Ga4In3Mg2 (C2/c)
functional: DFT-r2SCAN
volume of the unit cell (Z = 4): 771.1 Å³
volume per atom: 21.42 Å³

KInI2 (R-3m)
functional: r2SCAN+rVV10
unit cell volume (hexagonal axes): 508.6 Å³
number of formula units Z: 3
volume per atom: 42.38 Å³

Li5Tl3Br12 (P-1)
functional: r2SCAN+rVV10
unit cell volume (20 atoms): 529.8 Å³

HgGeF6 (R-3)
functional: PBEsol+D3
unit-cell volume (hexagonal axes, 24 atoms): 307.0 Å³

La2OSeF2 (R-3m)
functional: DFT-r2SCAN
conventional cell volume (hexagonal axes): 667.1 Å³
number of atoms in the cell: 36

Al2InNAs2 (Imm2)
functional: PET-MAD-S 1.6 (machine-learned potential)
unit cell volume (12 atoms): 236.4 Å³

GaNiRu2Hf4 (R-3m)
functional: SevenNet-0 (machine-learned potential)
unit cell volume (hexagonal axes, 24 atoms): 416.8 Å³

Mo6WTa5 (Immm)
functional: HSEsol
cell volume (24 atoms): 384.7 Å³
volume per atom: 16.03 Å³

In2NP (P3m1)
functional: DFT-r2SCAN
volume of the unit cell (8 atoms): 162.5 Å³
volume per atom: 20.31 Å³

Al3Fe2Si (Fd-3m)
functional: DFT-r2SCAN
cell volume: 1235 Å³
number of formula units Z: 16
volume per atom: 12.86 Å³

Pt2NiAg2Cu7 (Pmmm)
functional: DFT-PBE
conventional cell volume (Z = 1): 162.1 Å³

Cr3Ca5O13 (P1)
functional: r2SCAN+U
unit cell volume: 567.0 Å³
number of atoms in the cell: 42
volume per atom: 13.50 Å³

ordered Cd0.2Zn0.8S0.2Se0.8 (R3m)
functional: GAM
unit cell volume (hexagonal axes, 30 atoms): 757.7 Å³

GaZn2O2N (Cmc21)
functional: DFT-r2SCAN
unit cell volume: 279.6 Å³
number of formula units Z: 4
volume per atom: 11.65 Å³

MgK6Si8 (I-42m)
functional: DFT-r2SCAN
unit-cell volume: 959.4 Å³
number of formula units Z: 2

Ni2LaB2C (I4/mmm)
functional: optB86b-vdW
unit cell volume (Z = 2): 139.4 Å³

ZnPdTm (P-62m)
functional: DFT-r2SCAN
volume of the unit cell (Z = 3): 168.5 Å³
volume per atom: 18.72 Å³

Ni6WTa (P-6m2)
functional: EAM (force field)
unit-cell volume: 94.35 Å³
number of formula units Z: 1

ordered W0.8Mo0.2 (Fmmm)
functional: DFT-PBE
volume of the unit cell: 321.5 Å³
number of atoms in the cell: 20

Co3Zr2Sc (P4/mmm)
functional: DFT-r2SCAN
unit cell volume (Z = 1): 97.62 Å³

AuPd2Sn2Sb (R-3m)
functional: r2SCAN+SOC
unit cell volume (hexagonal axes): 392.0 Å³
number of atoms in the cell: 18
volume per atom: 21.78 Å³

CuCd2AlS4 (I-4)
functional: PET-OMAD-S (machine-learned potential)
unit-cell volume: 337.5 Å³
number of formula units Z: 2

AgCd5 (I4/mcm)
functional: PET-MAD-S 1.6 (machine-learned potential)
volume of the unit cell (24 atoms): 524.4 Å³

Ag4TeSe (P4mm)
functional: DFT (LDA)
conventional cell volume: 136.8 Å³
number of atoms in the cell: 6

Zr3As4 (I-43d)
functional: DFT-HSE06
cell volume (Z = 4): 536.5 Å³

Ta2O5 (Pbam)
functional: vdW-DF2
unit cell volume: 243.0 Å³
number of formula units Z: 2

Cu4ZrLi (F-43m)
functional: DFT-r2SCAN
unit cell volume (Z = 4): 330.7 Å³

ZnCaBa (Cmcm)
functional: DFT-r2SCAN
unit cell volume: 468.8 Å³
number of atoms in the cell: 12

RbNa2H2F (I4/mmm)
functional: DFT-HSE06
conventional cell volume (12 atoms): 220.0 Å³

1T-HfSe2 (P-3m1)
functional: SevenNet-l3i5+D3(BJ) (machine-learned potential)
cell volume: 73.47 Å³
number of formula units Z: 1

Al3BN4 (P-43m)
functional: SevenNet-l3i5 (machine-learned potential)
unit cell volume (Z = 1): 75.07 Å³
volume per atom: 9.384 Å³

Ag10PtAu (Fmmm)
functional: BEEF-vdW
unit cell volume (48 atoms): 876.7 Å³